First-principles data

PBEsol+U gives TiHfCa2O6 in I4/m, #87 a cell volume V of 241.1 Å³ and a number of formula units Z of 2.

r²SCAN gives α-GaAgO2 a unit cell volume (hexagonal axes) of 143.6 Å³ and a number of formula units Z of 3.

HSE06 predicts that SnGe3Si9C in Cm, #8 has a volume of the conventional unit cell of 551.6 Å³ and a number of formula units Z of 2.

r²SCAN predicts that Sn2GeSi5 in P3m1, #156 has a unit cell volume of 188.0 Å³ and a number of formula units Z of 1.

HSE06 predicts that Sn4Cu2Ag in C2/m, #12 has a conventional cell volume of 298.0 Å³, a number of atoms in the cell of 14 and a volume per atom of 21.29 Å³.

rev-vdW-DF2 gives ZnSnO2 in Aem2, #39 a conventional cell volume (Z = 4) of 234.4 Å³.

r²SCAN predicts that PtYAs in P63/mmc, #194 has a volume of the unit cell of 242.3 Å³, a number of atoms in the cell of 12 and a volume per atom of 20.19 Å³.

PBE gives W3S8 in Cmmm a cell volume V of 458.1 Å³, a number of atoms in the cell of 22 and a volume per atom of 20.82 Å³.

r²SCAN+D4 predicts that ThNI in P4/nmm, #129 has a cell volume V of 158.8 Å³, a number of formula units Z of 2 and a volume per atom of 26.47 Å³.

EAM (force field) predicts that Pd2Ni2PtZr in Imm2, #44 has a cell volume (Z = 2) of 178.0 Å³.

PBE gives TiPdAgAl in F-43m a conventional cell volume of 256.4 Å³ and a number of atoms in the cell of 16.

r²SCAN predicts that chalcopyrite AlCuTe2 has a cell volume V of 438.2 Å³, a number of formula units Z of 4 and a volume per atom of 27.39 Å³.

r²SCAN predicts that η-Sn4Au in Ccce, #68 has a cell volume (20 atoms) of 510.7 Å³.

PET-MAD-S 1.6 (machine-learned potential) predicts that InSc2Y3N6 in P4/mmm, #123 has a volume of the unit cell (12 atoms) of 160.2 Å³ and a volume per atom of 13.35 Å³.

PBEsol predicts that GaAuSeTe in R3m, #160 has a unit cell volume (hexagonal axes, 12 atoms) of 325.7 Å³.

MACE-MPA-0 (machine-learned potential) predicts that Ga3O4 in Fd-3m, #227 has a conventional cell volume of 633.3 Å³ and a number of formula units Z of 8.

r²SCAN predicts that GdRh2Si2 in I4/mmm has a volume of the unit cell of 164.3 Å³ and a number of formula units Z of 2.

HSE06 gives Ga2CuLiSe4 in I-42m, #121 a volume of the unit cell (Z = 2) of 360.0 Å³.

BKS (force field) predicts that SiO2 in P213, #198 has a cell volume (24 atoms) of 337.4 Å³.

PET-OMAD-S (machine-learned potential) predicts that SnHfPb2O6 in P4mm, #99 has a unit cell volume (10 atoms) of 138.9 Å³ and a volume per atom of 13.89 Å³.

PET-OMat-S (machine-learned potential) predicts that Zn2Hg3Se2Te3 in R3m, #160 has a cell volume (hexagonal axes) of 944.7 Å³ and a number of formula units Z of 3.

r²SCAN predicts that AuVNb2 in P4/mmm, #123 has a cell volume V of 66.88 Å³ and a number of atoms in the cell of 4.

PBE predicts that Cr2F5 in C2/m, #12 has a unit-cell volume (Z = 4) of 410.2 Å³ and a volume per atom of 14.65 Å³.

optB88-vdW predicts that OsAsSe in P21/c, #14 has a unit cell volume of 222.6 Å³ and a number of formula units Z of 4.

r²SCAN predicts that Ir12Sr4NaB12 in F222, #22 has a unit cell volume of 1785 Å³, a number of atoms in the cell of 116 and a volume per atom of 15.39 Å³.

LDA predicts that Sn3CdO4 in Amm2, #38 has a volume of the conventional unit cell of 262.2 Å³ and a number of atoms in the cell of 16.

r²SCAN gives CdCa3O4 in Cmmm, #65 a volume of the unit cell of 218.7 Å³ and a number of formula units Z of 2.

r²SCAN gives Zr2Ba2AsP in Imma, #74 a unit-cell volume (24 atoms) of 788.0 Å³.

r²SCAN predicts that B20 RhGe in P213, #198 has a unit cell volume (8 atoms) of 118.1 Å³.

r²SCAN+rVV10 gives C12H22N6O10 in P-1, #2 a volume of the unit cell of 431.0 Å³ and a number of formula units Z of 1.

rVV10+SOC predicts that Cd2Mg2STe3 in Pmm2, #25 has a unit-cell volume of 258.2 Å³ and a number of formula units Z of 1.

r²SCAN gives GdCd4In in F-43m a unit cell volume of 577.2 Å³ and a number of atoms in the cell of 24.